First-principles data

PaVB4 [Cmmm] by r²SCAN → cell volume V (Z = 4) 246.5 Å³